Q: What does r2SCAN give for CsNbN2 in Fd-3m?
A: The bulk modulus K is 104 GPa.

Task: estimate the r2SCAN result for LaMgCo in P-62m.
Answer: maximum integrated spin magnetization within an atomic sphere 1.65 μ_B

Q: What does HSE06 give for the Sc3MnC3 (001) surface in Cmcm (4.7-Å-thick slab)?
A: The calculated energy gap is 0.00 eV.

Q: What does r2SCAN+rVV10 give for Zn2InTaN4 in I-42m?
A: The average volume per atom is 13.1 Å³/atom.

Q: What does r2SCAN give for Fe2IrPt in P4/mmm?
A: The ρλ figure of merit along the worst transport axis is 18.1 ×10⁻¹⁶ Ω m².

Task: estimate the HSE06 result for the TiRhCoZn (110) surface in F-43m (4.2-Å-thick slab) (remark: doubtful: it includes the strain energy of another functional's geometry).
Answer: surface energy γ 2.27 J/m^2

Task: estimate the r2SCAN result for Ga3AlP4 in P-43m.
Answer: high-frequency dielectric constant 8.84, ionic contribution to the dielectric constant 2.08, refractive index (RI) 2.97, birefringence 0.000, reflectance in the transparent region below the gap 0.247 and electronic dipole polarizability 28.1 Å³ per formula unit

Q: What does r2SCAN+rVV10 give for Rb3Ho2BiS6 in C2/m?
A: The average volume per atom is 27.1 Å³/atom.

Task: estimate the LDA+U result for Eu2Mg2SiGe in Pmc21.
Answer: DOS near EF (about ±0.4 eV) 0.247 states/eV per atom, spin polarization around the Fermi energy 38.18 % and largest local magnetic moment (spin contribution) 6.745 μ_B

Task: estimate the r2SCAN result for Mg2ZrAg3 in P4/mmm (remark: metallic, and in good metals electrons carry most of the heat).
Answer: B/G 2.34, longitudinal sound velocity 4.32 km s⁻¹, transverse speed of sound 2.26 km s⁻¹, average sound speed v_avg 2.52 km s⁻¹, Debye temperature 283 K and minimum lattice thermal conductivity 0.70 W/mK

Task: estimate the r2SCAN result for Ca2AuSb in I4/mmm.
Answer: average volume per atom 26.3 Å³/atom

Q: What does PBEsol+SOC give for B2 NiMn ((001) biaxial strain, ε = +0.5%)?
A: The net magnetic moment μ is 2.14 μ_B/atom.